Compound; Space group; Case; Theory; Remark; Result
ORb₆Te₂; Fm3̄m; -; DFT (LDA); -; volume per atom 33.9 Å3/atom
BeCdSSe; Pmc2₁; -; r2SCAN+D3(BJ); -; "wavenumber of the lowest-lying optical phonon at the Brillouin zone centre (negative if imaginary) 51.58 cm-1; relative permittivity εr (electronic contribution, averaged over directions) 5.705; static refractive index n(0) averaged over directions 2.388"
AlCl₂F₄Tl; C2/m; -; DFT (r2SCAN); without LO-TO splitting; highest Γ-point phonon frequency 652 cm-1
I₅K₂Mn; I4mm; (100) surface, 12.5 Å film; vdW-DF; -; calculated energy band gap 0.39 eV